Simulation summary

Crystal; Space group; System; Method; Remark; Result; lab value
Fe2AlB2 MAB phase; -; at 600 K; DFT (r2SCAN); "metallic, and in good metals electrons carry most of the heat; by PBEsol, their part is 23 W/(m K) at 300 K; the lattice part leaves out scattering by electrons, so may be too high"; "lattice thermal conductivity 19 W m-1 K-1; isotopically pure lattice thermal conductivity 19 W m-1 K-1; lattice thermal conductivity including grain-boundary scattering (100 nm grains) 14 W m-1 K-1; lattice heat diffusivity 4.6 mm²/s; heat capacity at constant volume (C_v) 4.15 MJ/(m³ K); anharmonic phonon line width in % of frequency (heat-capacity-weighted average) 1.3"; -
Sr2InZrS5; #36; -; hybrid DFT (HSE06); -; calculated band gap E_g 0.56 eV; -
TaPt9In2; #123; Va_In^{0}, In-rich; DFT (r2SCAN); -; formation energy without structural relaxation 3.07 eV; -
Zr7Ir3; #186; -; DFT (r2SCAN); -; "elastic stiffness constant C11 185 GPa; elastic stiffness constant C12 99.2 GPa; elastic stiffness constant C13 100 GPa; elastic stiffness constant C33 149 GPa; elastic stiffness constant C44 34.8 GPa"; -
Cu3(AsO4)2; #2; at 600 K; DFT (r2SCAN); -; "third-order anharmonic force in classically sampled thermal configurations as a percent of the harmonic force 25; percentage share of four-phonon interactions in the scattering of heat-conducting phonons 23; percentage of lattice thermal conductivity from wave-like tunnelling 15"; -
antiperovskite Fe3PtN; -; -; DFT (PBEsol); -; ρ(300 K) 23.0 μΩ cm; -
Sr5Ta4O15; #165; strontium interstitial migration, ion charge: 2, path: the easiest; HSE06 on a learned potential's paths; -; E_m 0.34 eV; -
AsSe; #164; -; r2SCAN+rVV10; -; "shear modulus 25.3 GPa; Young's modulus 62.6 GPa; Poisson ratio 0.24; ρ 5.55 g/cm³; bulk modulus under hydrostatic loading 31.2 GPa; universal anisotropic index 2.8"; "AsSe (monoclinic, P21/c): density 4.811 g/cm³; AsSe (amorphous): Young's modulus 12.96 GPa"
cubic Na3SbSe4; I-43m; -; r2SCAN+rVV10 and r2SCAN; -; "main Raman peak position 206 cm-1; Raman peak area percent (strongest line) 59; scattering efficiency of the strongest Raman-active phonon 6800 ×10⁻⁹ per cm per sr; sum of the scattering efficiencies of all Raman lines 11000 ×10⁻⁹ per cm per sr; average electronic dielectric constant 5.45"; -
MoRh4Pt4; I4/mmm; -; DFT (r2SCAN); -; "shear modulus 137 GPa; Young's modulus 353 GPa; Poisson ratio 0.29; ρ 16.4 g/cm³; bulk modulus under hydrostatic loading 284 GPa; universal anisotropic index 0.28"; -
TiPd5Al4; P4/mmm; -; DFT (r2SCAN); -; "Bader volume averaged over Ti sites 11.2 Å^3; Bader volume averaged over Pd sites 21.6 Å^3; Bader volume averaged over Al sites 6.5 Å^3"; -
Y2Co3Ru; #166; -; DFT (r2SCAN); -; "absorptive part of the interband relative permittivity at 0.5 eV 48; absorptive part of the interband relative permittivity at 0.75 eV 47; absorptive part of the interband relative permittivity at 1 eV 42; absorptive part of the interband relative permittivity at 1.25 eV 34; absorptive part of the interband relative permittivity at 1.5 eV 35; absorptive part of the interband relative permittivity at 2 eV 24"; -
Be3CdZn3S7; #160; -; DFT (r2SCAN); -; "a-axis length 3.689 angstrom; lattice constant c 64.40 angstrom"; -
Ba; #70; -; DFT (r2SCAN); -; "cohesive energy E_c 2.00 eV atom⁻¹; ρ 3.47 g/cm³"; "Ba (Im-3m): cohesive energy 41.7 kcal/mol (heat of atomization); Ba (bcc, Im-3m): density 3.59 g/cm³ (293 K, X-ray diffraction)"
Y12Ni6Pb; #204; -; DFT (r2SCAN); -; "plasma frequency ω_p 1.73 eV; root mean square (RMS) electron velocity on the Fermi surface 1.81 ×10⁵ m/s; product of electrical resistivity ρ and carrier mean free path λ 32.8 ×10⁻¹⁶ Ω m²; transport spin polarisation 2 %"; -
Zr2Mn2Co2SnPb; Pmn21; 2 + 2 superlattice; PET-OMat-S (machine-learned potential); -; ΔH_f -0.06 eV atom⁻¹; -
Sc2Si4O11; P-1; +1.6% uniaxial strain along [100]; G0W0+BSE; -; "lowest direct exciton binding energy 1.748 eV; lowest bright exciton energy 6.347 eV; 589 nm refractive index with excitonic contributions included 1.620"; -
BaCaAu2Zn2; #164; -; DFT (r2SCAN); -; "400–700 nm absorption cross section per volume of a sphere in water in the small-particle limit 23 μm²/μm³; 700–1350 nm absorption cross section per volume of a sphere in water in the small-particle limit 6.4 μm²/μm³"; -
Ba2YInTe5; #36; n-type conduction; HSE06 + SOC; -; "absolute Seebeck coefficient S(T = 600 K) at doping level N = 1e+18 cm⁻³ -466 μV K⁻¹; absolute Seebeck coefficient S(T = 600 K) at doping level N = 1e+19 cm⁻³ -274 μV K⁻¹; absolute Seebeck coefficient S(T = 600 K) at doping level N = 1e+20 cm⁻³ -111 μV K⁻¹"; -
inverse spinel NiGa2O4; #74; -; r2SCAN+U+rVV10; -; "ρ 6.06 g/cm³; E_hull (compound itself excluded from the hull) 101 meV/atom"; -
MgTa2O6; #150; -; DFT (r2SCAN); signs depend on the cell's orientation; second harmonic generation (SHG) coefficient d11 -0.41 pm/V; -
Ca3SbBO3; #194; C_Sb, in the growth that favours it most; r2SCAN with HSE06 band edges; -; midgap formation energy 4.94 eV; -
GaGeMoO6; #102; -; r2SCAN+U; -; "antiferromagnetic-to-paramagnetic transition temperature 41 K; MFA critical temperature T_c 53 K; θ_CW -54 K; bandwidth of spin-wave excitations 28 meV; maximum magnon velocity 19 km s⁻¹; minimum magnon velocity v_min 9.5 km s⁻¹"; -
Hg3ZnS4; #38; Ima2 order; PET-OMat-S (machine-learned potential); -; energy relative to the P-43m ordering 10.54 meV/atom; -